Computed values

DFT-r2SCAN gives the (21-30) surface of Zr6CuBi2 (P-62m) an E_surf of 1.51 J/m^2.

DFT-PBEsol predicts that 2H-vanadium(IV) selenide has a magnetic moment of 0.30 μB per atom.

PET-OMat-S (machine-learned potential) gives BaFe2PAs (Fmm2) a cell volume per atom of 19.2 A^3/atom.

r2SCAN+rVV10 predicts that the Cs2SnCl6(110)/GdAlO3(100) interface has a work of separation per unit area of 0.54 J/m^2, a shortest interatomic distance across the interface of 2.66 Å and an interfacial dipole shift of -0.62 eV.

DFT-HSE06 gives Ti on Ta's site in SrTaF7 (P21/m) a (0/+) donor level above the valence band of 0.57 eV, a (0/+) donor level below the conduction band of 7.27 eV, a (-/0) acceptor level above the valence band of 2.06 eV, a (-/0) acceptor level below the conduction band of 5.78 eV, a (2-/-) double acceptor level above the valence band of 7.35 eV and a (2-/-) double acceptor level below the conduction band of 0.50 eV.

DFT-r2SCAN gives Ta5AlSi2 (I4/mcm) an aluminum electric field gradient (Vzz) of 1.01 ×10²¹ V/m², an Al quadrupolar asymmetry parameter ηQ of 0.00, an unsigned quadrupole coupling constant (QCC) of Al of 3.58 MHz, a highest NQR transition frequency for Al of 1.07 MHz, a silicon electric field gradient (Vzz) of 2.21 ×10²¹ V/m² and a Si quadrupolar asymmetry parameter ηQ of 0.40.

rev-vdW-DF2 predicts that Sb3Te (Cmcm) has a ρ_calc of 6.53 g/cm3 and a total density of states (TDOS) at EF of 0.51 per eV per atom.

DFT-r2SCAN predicts that YMg3Rh (P2_1/m) has a NN Mg–Rh separation of 2.70 Å and a NN Y–Rh separation of 2.76 Å.

DFT-r2SCAN predicts that LaYRhPd (Amm2) (remark: metallic, and in good metals electrons carry most of the heat) has a K/G of 3.54, a longitudinal sound velocity of 3.83 km/s, a vt of 1.74 km/s, a mean sound velocity vm of 1.96 km/s, a Debye temp. of 205 K and an amorphous limit of the lattice thermal conductivity of 0.50 W/mK.

HSE06+SOC predicts that conduction electrons in Ba2CdAs2 (Cmc2_1) has a (PF/τ)_max (300 K, abs(S) ≥ 100 μV/K) of 1.6 ×10¹⁰ W/(m K² s), a (PF/τ)_max (600 K, abs(S) ≥ 100 μV/K) of 4.4 ×10¹⁰ W/(m K² s) and a (PF/τ)_max (900 K, abs(S) ≥ 100 μV/K) of 11 ×10¹⁰ W/(m K² s).

r2SCAN+rVV10 with HSE06 band edges gives oxygen substituting for antimony (O_Sb) in ordered GaSb0.5As0.5 (I-42d) (remark: further charges may be stable) a (-/0) acceptor level above the valence band of 0.07 eV and a (-/0) acceptor level below the conduction band of 1.00 eV.

DFT-r2SCAN gives YMg11Pt (C2/m) a 46 component of the elastic stiffness tensor in Voigt notation of -0.8 GPa.

DFT-r2SCAN gives Rb3CrCl7 (P4/mbm) an average spin moment ms per Cr site including the moments it induces of 2.01 μ_B.

r2SCAN+rVV10 predicts that CsYGeI6 (P312) has a mh* (ab plane) of 10 m_0 and a hole eff. mass (c direction) of 32 m_0.

DFT-r2SCAN predicts that Ta4AlC3 MAX phase has a 11 component of the elastic stiffness tensor in Voigt notation of 486 GPa, a 12 component of the elastic stiffness tensor in Voigt notation of 136 GPa, a 13 component of the elastic stiffness tensor in Voigt notation of 143 GPa, a 33 component of the elastic stiffness tensor in Voigt notation of 444 GPa and a 44 component of the elastic stiffness tensor in Voigt notation of 144 GPa.

DFT-r2SCAN gives Ba2CaGa2 (R-3m) an interband imaginary permittivity ε″ at 3 eV of 11 and an interband imaginary permittivity ε″ at 5 eV of 3.0.

DFT-r2SCAN gives Cr2CoNi9 (P4/mmm) a theoretical energy gap of 0.00 eV.

DFT-r2SCAN predicts that Hf2CoCu3Al2 (P3m1) has a rigidity modulus of 82.0 GPa, an elastic modulus of 207 GPa, a Poisson's ratio ν of 0.26, a ρ_calc of 9.25 g/cm3, a bulk modulus under hydrostatic loading of 144 GPa and an AU of 0.02.

DFT-r2SCAN gives Zr2TiC3 (P-3m1) a B0 of 237 GPa.

DFT-r2SCAN predicts that La4Ru2Rh (Fdd2) has a mean Bader effective charge QB of La of 1.15 e, a mean Bader effective charge QB of Ru of -1.53 e and a mean Bader effective charge QB of Rh of -1.52 e.

DFT-r2SCAN gives ZrAuGaAl (Pmmm) a worst-axis ρ0λ of 15.8 ×10⁻¹⁶ Ω m².

r2SCAN+rVV10 gives lead caproate (P-1) a lead electric field gradient (Vzz) of -24.8 ×10²¹ V/m² and a Pb quadrupolar asymmetry parameter ηQ of 0.46.

r2SCAN+rVV10 gives CsTlRuO4 (I-4) a 4d orbital population per Ru atom (occupied states) of 5.5, a Ru 4d-band center vs. VBM (occupied states) of -5.70 eV, a 2p orbital population per O atom (occupied states) of 4.8 and an O 2p-band center vs. VBM (occupied states) of -3.93 eV.

DFT-r2SCAN gives half-Heusler TiNiGe (F-43m) a vib. free energy (50 K) of 42 meV per atom, a vib. free energy (100 K) of 40 meV per atom, a vib. free energy (200 K) of 28 meV per atom, a vib. free energy (298 K) of 6 meV per atom, a vib. free energy (600 K) of -102 meV per atom and a vib. free energy (1000 K) of -304 meV per atom.

DFT (LDA) predicts that Cr2CuN (Pmmn) (remark: doubtful: it includes the strain energy of another functional's geometry) has an enthalpy of formation of -0.30 eV per atom.

r2SCAN+DMFT at 600 K with a fixed double counting gives FeCo3Al2 (P4/mmm) a T_vis of a 10 nm metal film from DMFT of 25 %, a theoretical paramagnetic-state gap in the dynamical mean-field theory calculation of optical properties of 0.0 eV, a DMFT optical conductivity integrated up to 0.5 eV, normalized to the band-structure value of 73 %, a DMFT-calculated linear absorption coefficient for 5000 nm light of 21.2 per μm, a 5000 nm optical reflectivity within DMFT of 79 % and a solar absorptance αs of a planar surface (DMFT) of 40.9 %.

r2SCAN+rVV10 gives Pd2PTe2 (P63/mmc) an average Bader volume of P of 18.0 Å^3, an average Bader volume of Pd of 16.7 Å^3 and an average Bader volume of Te of 26.2 Å^3.

DFT-r2SCAN predicts that the (010) facet of CaO3 (Aea2) (9.1 Å film) has an E_surf of 0.68 J/m^2.

DFT-r2SCAN gives Ca3Mg2Sn4 (C2/m) a 3d-projected local density of states at the Fermi level per eV per calcium atom of 0.17, a 5s-projected local density of states at the Fermi level per eV per tin atom of 0.028 and a 5p-projected local density of states at the Fermi level per eV per tin atom of 0.25.

r2SCAN+rVV10 gives Ba4As (Fdd2) a mean Bader effective charge QB of Ba of 0.53 e and a mean Bader effective charge QB of As of -1.99 e.

r2SCAN+rVV10 predicts that monolayer arsenene stacked on monolayer Sb2Te2Se has a binding energy Eb of 14.10 meV/Å^2, a van der Waals gap of 3.566 Å and a dipole-induced potential step at the interface of 0.057 eV.

MACE-MPA-0 (machine-learned potential) gives GdCuSi (P6_3/mmc) an enthalpy of formation of -0.66 eV per atom.